DFT results

## Ta3Cu2 in I4/mmm
r2SCAN results
theoretical density: 14.30 g/cm3
ΔE vs. competing phases: 38 meV/atom
cohesive energy per atom: 6.30 eV per atom
total DOS at the Fermi energy: 0.55 per eV per atom

## non-crystalline 74.2SiO2·25.8Al2O3
r²SCAN+rVV10 results
remark: a learned potential made the glass
density (d): 2.405 g/cm3
E-modulus: 76.036 GPa
average cation CN: 4.070
average bond distance: 1.687 Å
ΔEf: -3.013 eV per atom

## non-crystalline 79.4ZnO·14.8SiO2·5.8Ga2O3
r²SCAN+rVV10 results
remark: a learned potential made the glass
density (d): 4.988 g/cm3
E-modulus: 92.037 GPa
average cation CN: 4.181
average bond distance: 1.927 Å
ΔEf: -1.888 eV per atom

## PrGa6 in P4/nbm
r2SCAN results
theoretical density: 6.68 g/cm3

## Sn2Ge4Te7 in R-3m
r²SCAN+rVV10 results
theoretical density: 6.29 g/cm3
ΔE vs. competing phases: 28 meV/atom
cohesive energy per atom: 3.22 eV per atom
total DOS at the Fermi energy: 0.41 per eV per atom

## Pd2F5 in C2/c
r2SCAN results
theoretical density: 5.53 g/cm3

## TaNb6Ag in Pm-3
r2SCAN results
theoretical density: 9.693 g/cm3
mean nearest-neighbour (NN) spacing: 2.682 Å
unit-cell parameter a: 5.253 Å
average Ag-site bond length (12 nearest neighbors): 2.943 Å

## Hf2Se in P4/nmm
r²SCAN+rVV10 results
theoretical density: 11.76 g/cm3
ΔE vs. competing phases: 76 meV/atom
cohesive energy per atom: 6.24 eV per atom
total DOS at the Fermi energy: 0.35 per eV per atom